Calculated properties

| formula | space group | method | result |
|---|---|---|---|
| rhombohedral YbBiBr6 | R3, #146 | HSE | calculated smallest direct gap 2.22 eV |
| monoclinic C14H16Ag2F6N6O8S2 | C2/m, #12 | HSE | calculated smallest direct gap 2.91 eV; bandgap calculated with spin–orbit coupling (SOC) 2.87 eV |